DFT results

Compound & Space group & Functional & Result \\
\hline
cobalt silicide (CoSi$_{4}$) & I4/mmm, tetragonal & r2SCAN meta-GGA & unit cell volume (10 atoms) 139.3 Å³; volume per atom 13.93 Å³ \\
Ba2MoN2 & Cmcm & r2SCAN meta-GGA & unit-cell volume (20 atoms) 459.4 Å³ \\
MgC2 & I4/mmm & PET-MAD-S 1.6 (machine-learned potential) & cell volume (6 atoms) 74.63 Å³; volume per atom 12.44 Å³ \\
Li$_{2}$PbGeTe$_{4}$ & I$\bar{4}$, tetragonal & PBE+D3(BJ) & unit cell volume (16 atoms) 542.0 Å³ \\
Pd-Ag-Ga compound Pd$_{8}$AgGa$_{2}$ & C2/m, monoclinic & GGA-PBEsol & volume of the conventional unit cell 321.7 Å³; number of formula units Z 2 \\
gallium selenide (Ga$_{2}$Se$_{3}$) & Cm, monoclinic & DFT-LDA & unit-cell volume (20 atoms) 520.1 Å³ \\
Hg$_{4}$STe$_{3}$ & Cm, monoclinic & r2SCAN+SOC & unit cell volume 521.6 Å³; number of formula units Z 2; volume per atom 32.60 Å³ \\
AlGa$_{4}$N$_{3}$As$_{2}$ & P1, triclinic & r2SCAN meta-GGA & volume of the conventional unit cell (Z = 1) 149.5 Å³ \\
lithium yttrium scandium telluride (Li$_{2}$YScTe$_{4}$) & Cmmm, orthorhombic & SevenNet-l3i5 (machine-learned potential) & cell volume V 433.4 Å³; number of atoms in the cell 16 \\
RuGeSi & P$\bar{6}$2m, hexagonal & vdW-DF3-opt1 & volume of the unit cell (9 atoms) 132.2 Å³ \\
Pt-Al compound PtAl & P4/mmm, tetragonal & GGA-PBEsol & volume of the unit cell (2 atoms) 28.79 Å³; volume per atom 14.40 Å³ \\
Rb-K-Pb-Bi compound RbKPb$_{2}$Bi$_{2}$ & P3m1, trigonal & r2SCAN+SOC & volume of the unit cell (6 atoms) 250.4 Å³ \\